{"compound": "ZrMoS4", "space_group": "Pm, monoclinic", "system": "-1.5% biaxial strain parallel to (001)", "method": "rVV10", "softest optical mode frequency at q = 0 (negative if unstable) [1/cm]": 110.6}
{"compound": "MgAgGa14", "space_group": "P4/mmm", "method": "r²SCAN", "hyperbolic bandwidth [eV]": 0.00, "average interband contribution to Im(ε) in the 800–2500 nm range": 128}
{"compound": "MgInAlTe4", "space_group": "I-4", "system": "Dy on In's site, in the growth that favours it most", "method": "r2SCAN+rVV10 with HSE06 band edges", "formation energy (charge 0, Fermi level at VBM) [eV]": 1.28}
{"compound": "Cr(110)/WC(10-10)", "method": "r2SCAN+rVV10", "work of separation [J/m²]": 5.77, "shortest film–substrate distance [Å]": 1.89, "work function of Cr minus that of WC [eV]": -0.742}
{"compound": "TlCu12Al11Te12S12", "space_group": "P1, triclinic", "method": "B3LYP", "calculated band-gap energy [eV]": 1.12}
{"compound": "HfNiCuAl", "space_group": "F-43m, cubic", "method": "r²SCAN", "free-carrier plasma energy without interband screening [eV]": 3.89, "lowest plasmon energy ħω_pl [eV]": 16.56, "interband threshold energy Eib [eV]": 0.44, "−Re(ε)/Im(ε) at a wavelength of 633 nm": 0.03, "absorptance averaged over the solar spectrum in the opaque limit [%]": 48, "visible light transmission (VLT) through a 10 nm film [%]": 37}
{"compound": "YPb2 on top of β-Ga2O3(001)", "method": "r²SCAN", "specific interface energy γi [J/m²]": -2.61}
{"compound": "hP12-WB2", "method": "r²SCAN", "ρ [g/cm³]": 12.46, "cohesive energy (E_coh) [eV atom⁻¹]": 7.10, "total DOS at the Fermi energy [per eV per atom]": 0.25, "lab value": "WB2 (phase not stated): density = 13 g/cm³"}
{"compound": "Pd(100)/ML MoSi2N4 junction", "method": "r2SCAN+rVV10", "Wad (unrelaxed) [J/m²]": 0.692, "interface distance d [Å]": 2.53, "WF of the contact [eV]": 5.15, "VL shift on addition of the two-dimensional layer [eV]": -1.15}
{"compound": "beta-Ga2O3", "space_group": "C2/m", "system": "Ge on Ga's site next to a vacancy of Ga", "method": "HSE06", "remark": "the host may rearrange around Ge_Ga–v_Ga(+1); v_Ga(+2) can rearrange into a lower defect; the host may rearrange around v_Ga(+2); v_Ga can rearrange into a lower defect", "E_bind (> 0 is attractive) for Fermi level at the host's own trapped hole's level [eV]": -1.56}
{"compound": "Ra2U2O7", "space_group": "Imma", "method": "r2SCAN+U", "total magnetic moment per atom [Bohr magnetons per atom]": 0.00}
{"compound": "Cu2HgO4", "space_group": "I41/a, tetragonal", "system": "Cu-on-Hg antisite defect (CuHg)", "method": "r2SCAN with HSE06 band edges", "(0/-1) CTL above the VBM [eV]": 1.44}
{"compound": "RbAuPo2", "space_group": "P4/mbm", "method": "HSE06", "calculated band-gap energy [eV]": 0.83}
{"compound": "GaAlTe2", "space_group": "R3m, rhombohedral", "system": "temperature: 300", "method": "r2SCAN+rVV10", "r2SCAN BTE lattice thermal conductivity along c at room temperature [W m-1 K-1]": 1.55}
{"compound": "ZrAgInSn", "space_group": "Pmmm, orthorhombic", "method": "r²SCAN", "Vzz(Zr) [×10²¹ V/m²]": -0.90, "asymmetry parameter of the electric field gradient at Zr": 0.16, "magnitude of the Zr quadrupole coupling constant [MHz]": 3.84, "highest-frequency Zr NQR line [MHz]": 1.15, "Vzz(Ag) [×10²¹ V/m²]": 5.63, "asymmetry parameter of the electric field gradient at Ag": 0.53}
{"compound": "KSnPS4", "space_group": "P21/c, monoclinic", "method": "r²SCAN", "rms displacement u_rms of K along [100] at T = 298 K [Å]": 0.219, "root-mean-square displacement of potassium atoms along b at 298 K [Å]": 0.238, "root-mean-square displacement of potassium along the c axis at 298 K [Å]": 0.190, "rms displacement u_rms of Sn along [100] at T = 298 K [Å]": 0.158, "root-mean-square displacement of tin atoms along b at 298 K [Å]": 0.143, "root-mean-square displacement of tin along the c axis at 298 K [Å]": 0.161}